Calculated properties

Compound; Symmetry; Functional; Volume of the unit cell [Å³]; Number of formula units Z; Volume per atom [Å³]
Sn2Pb4Se5Te; P3m1; PET-OMAD-S (machine-learned potential); 342.3; 1; 28.52